{"formula": "PbSe2", "sg": "Pbcn", "xc": "PBEsol", "unit cell volume [Å³]": 356.2, "number of formula units Z": 4}
{"formula": "C2Hf3N2Nb", "sg": "Cmmm", "xc": "PET-OMat-S (machine-learned potential)", "unit cell volume [Å³]": 190.1, "number of formula units Z": 2}
{"formula": "Ga5InSe3Te3", "sg": "Cm", "xc": "r²SCAN+D3(BJ)", "cell volume V (Z = 2) [Å³]": 686.7, "volume per atom [Å³]": 28.61}
{"formula": "AlIn2N2P", "sg": "P3m1", "xc": "PBEsol", "volume of the conventional unit cell [Å³]": 200.5, "number of formula units Z": 2}
{"formula": "bcc Sb", "xc": "MACE-MPA-0 (machine-learned potential)", "cell volume V [Å³]": 53.62, "number of atoms in the cell": 2}
{"formula": "B4TaV2", "sg": "Immm", "xc": "PBE", "unit cell volume [Å³]": 128.7, "number of atoms in the cell": 14, "volume per atom [Å³]": 9.190}
{"formula": "Ga2Ir3Sr", "sg": "P6/mmm", "xc": "MS1", "volume of the conventional unit cell (6 atoms) [Å³]": 104.8}
{"formula": "chalcopyrite-type LiN2P", "xc": "PBE", "unit cell volume (Z = 4) [Å³]": 151.6, "volume per atom [Å³]": 9.472}